First-principles data

## YScIn (P63/mmc)
r2SCAN results
unscreened plasma energy of the conduction electrons: 2.78 eV
lowest bare plasma energy over all polarisations: 2.56 eV
lowest plasmon excitation energy: 12.74 eV
Q_LSP (−ε′/ε″) at 633 nm: 0.06
fraction of incident sunlight absorbed by an opaque specimen: 49 %
luminous transmittance of a 10 nm thick film: 33 %

## LaCo2Al5 (Immm, orthorhombic)
r2SCAN results
unscreened plasma energy of the conduction electrons: 4.13 eV
lowest bare plasma energy over all polarisations: 3.19 eV
lowest plasmon excitation energy: 14.94 eV
fraction of incident sunlight absorbed by an opaque specimen: 44 %
luminous transmittance of a 10 nm thick film: 27 %
energy width ΔE of the hyperbolic window: 0.00 eV